formula & space group & theory & remark & result \\
\hline
monoclinic Cu2PdGeO5 & P2/m & DFT (r2SCAN) & - & volume of the unit cell 427.0 Å³; number of atoms in the cell 36 \\
Pt5NiCu6 & Immm & DFT (PBEsol) & - & cell volume V (24 atoms) 309.9 Å³; volume per atom 12.91 Å³ \\
tetragonal LaCoP & I4_1md & hybrid DFT (HSE06) & doubtful: a missing or small moment may come from starting with too little spin, or none & volume of the conventional unit cell (Z = 4) 222.5 Å³; volume per atom 18.54 Å³ \\
rhombohedral Y8P3OSe4 & R-3m & DFT (r2SCAN) & - & cell volume (hexagonal axes) 1071 Å³; number of atoms in the cell 48 \\
CdBe4SSe4 & Imm2 & DFT (PBEsol) & - & volume of the unit cell (20 atoms) 362.5 Å³ \\
orthorhombic MoNi4P & Cmcm & DFT (r2SCAN) & - & cell volume V (Z = 4) 273.6 Å³; volume per atom 11.40 Å³ \\
YPtSiGe & C2/m & MACE-MPA-0 (machine-learned potential) & - & unit cell volume (Z = 8) 616.3 Å³ \\
orthorhombic In3BP4 & Pmmm & DFT (PBEsol) & - & cell volume (Z = 1) 151.2 Å³ \\
hexagonal Au3Ag3Al2 & P-62m & PET-OMat-S (machine-learned potential) & - & unit cell volume (8 atoms) 138.6 Å³ \\
monoclinic Ag2ZnGeSe2S2 & C2 & r²SCAN+rVV10 & - & cell volume V (16 atoms) 362.4 Å³; volume per atom 22.65 Å³ \\
hexagonal Cu5Au & P-62m & DFT (r2SCAN) & - & unit-cell volume (6 atoms) 75.36 Å³ \\
Nb2CSb MAX phase & - & mBEEF & - & unit-cell volume 124.0 Å³; number of atoms in the cell 8 \\